Simulation summary

r2SCAN meta-GGA predicts that ScRh4Si2 (space group Pnma) has a shear modulus of 79.4 GPa, a Young's modulus of 212 GPa, a Poisson ratio of 0.34, a density of 8.66 g/cm³, a hydrostatic bulk modulus of 217 GPa and a universal anisotropy index of 0.53.
r2SCAN meta-GGA predicts that Ni3Y (space group No. 166) has a shear modulus of 59.6 GPa, a Young's modulus of 157 GPa, a Poisson ratio of 0.32, a density of 7.79 g/cm³, a hydrostatic bulk modulus of 144 GPa and a universal anisotropy index of 0.21.
r2SCAN meta-GGA gives Sr5NaGeSe5 (space group No. 38) a shear modulus of 22 GPa and a Young's modulus of 55 GPa.
r2SCAN meta-GGA predicts that In2MgBa (space group No. 166) has a shear modulus of 21.0 GPa, a Young's modulus of 51.9 GPa, a Poisson ratio of 0.23, a density of 4.94 g/cm³, a hydrostatic bulk modulus of 32.0 GPa and a universal anisotropy index of 0.75.
r2SCAN meta-GGA gives Ga2Co4Sc9Si (space group No. 123) a shear modulus of 52 GPa and a Young's modulus of 130 GPa.
r2SCAN meta-GGA predicts that Pt3RuCa2Ge4 (space group No. 115) has a shear modulus of 45.1 GPa, a Young's modulus of 121 GPa, a Poisson ratio of 0.34, a density of 9.54 g/cm³, a hydrostatic bulk modulus of 128 GPa and a universal anisotropy index of 0.12.
r2SCAN meta-GGA gives AgPd7 (space group No. 225) a shear modulus of 54.2 GPa, a Young's modulus of 147 GPa, a Poisson ratio of 0.36, a density of 11.6 g/cm³, a hydrostatic bulk modulus of 170 GPa and a universal anisotropy index of 1.3.
r2SCAN meta-GGA gives Ir2YO6 (space group No. 162) a shear modulus of 56 GPa and a Young's modulus of 152 GPa.
r2SCAN+U predicts that Ti2KF7 (space group No. 10) has a shear modulus of 39 GPa and a Young's modulus of 101 GPa.
r2SCAN meta-GGA predicts that Sr3BO3P (space group No. 194) has a shear modulus of 41.4 GPa, a Young's modulus of 101 GPa, a Poisson ratio of 0.22, a density of 3.83 g/cm³, a hydrostatic bulk modulus of 58.3 GPa and a universal anisotropy index of 0.40.
r2SCAN meta-GGA predicts that NaLa2OsO6 (space group P21/c) has a shear modulus of 55 GPa and a Young's modulus of 142 GPa.
r2SCAN meta-GGA predicts that Zn3PdZr3 (space group No. 44) has a shear modulus of 41.4 GPa, a Young's modulus of 111 GPa, a Poisson ratio of 0.34, a density of 7.53 g/cm³, a hydrostatic bulk modulus of 113 GPa and a universal anisotropy index of 0.66.
r2SCAN+rVV10 gives NbKTe2 (space group No. 194) a shear modulus of 32 GPa and a Young's modulus of 79 GPa.
r2SCAN meta-GGA gives In4AuLa (space group No. 63) a shear modulus of 21 GPa and a Young's modulus of 58 GPa.
r2SCAN+rVV10 gives La6SiSe2S3 (space group C2/m) a shear modulus of 41.8 GPa, a Young's modulus of 106 GPa, a Poisson ratio of 0.27, a density of 5.70 g/cm³, a hydrostatic bulk modulus of 77.0 GPa and a universal anisotropy index of 1.8.
r2SCAN+rVV10 predicts that La3As2Se (space group No. 71) has a shear modulus of 43 GPa and a Young's modulus of 109 GPa.
r2SCAN meta-GGA gives Mn3Nb2Ta (space group No. 123) a shear modulus of 113 GPa, a Young's modulus of 294 GPa, a Poisson ratio of 0.30, a density of 10.4 g/cm³, a hydrostatic bulk modulus of 239 GPa and a universal anisotropy index of 0.65.
r2SCAN+rVV10 gives CrCoS2 (space group No. 115) a shear modulus of 23.3 GPa, a Young's modulus of 57.3 GPa, a Poisson ratio of 0.23, a density of 4.06 g/cm³, a hydrostatic bulk modulus of 28.2 GPa and a universal anisotropy index of 3.3.
r2SCAN meta-GGA predicts that AgGe2As3 (space group No. 9) has a shear modulus of 29 GPa and a Young's modulus of 75 GPa.
r2SCAN meta-GGA gives ZnPtCoHf (space group No. 216) a shear modulus of 62.6 GPa, a Young's modulus of 168 GPa, a Poisson ratio of 0.34, a density of 13.7 g/cm³, a hydrostatic bulk modulus of 175 GPa and a universal anisotropy index of 1.1.
r2SCAN+U gives FeAs3O9 (space group No. 9) a shear modulus of 33.5 GPa, a Young's modulus of 81.8 GPa, a Poisson ratio of 0.22, a density of 3.94 g/cm³, a hydrostatic bulk modulus of 46.2 GPa and a universal anisotropy index of 0.45.
r2SCAN meta-GGA predicts that InCo2Hf2 (space group No. 127) has a shear modulus of 69.6 GPa, a Young's modulus of 177 GPa, a Poisson ratio of 0.28, a density of 11.5 g/cm³, a hydrostatic bulk modulus of 131 GPa and a universal anisotropy index of 0.31.
r2SCAN meta-GGA gives Nb3C (space group Pmmn) a shear modulus of 91.0 GPa, a Young's modulus of 238 GPa, a Poisson ratio of 0.31, a density of 7.89 g/cm³, a hydrostatic bulk modulus of 206 GPa and a universal anisotropy index of 0.12.
r2SCAN meta-GGA predicts that Al2InMgSr (space group No. 44) has a shear modulus of 37.4 GPa, a Young's modulus of 89.3 GPa, a Poisson ratio of 0.19, a density of 3.75 g/cm³, a hydrostatic bulk modulus of 48.6 GPa and a universal anisotropy index of 0.11.